Au3V (space group P63/mmc) by MACE-MPA-0 (machine-learned potential) (remark: not the ground state) -> cell volume (Z = 2) 138.3 Å³, volume per atom 17.29 Å³
GeO2 (space group I41/amd) by HSE06 hybrid DFT -> cell volume 123.7 Å³, number of formula units Z 4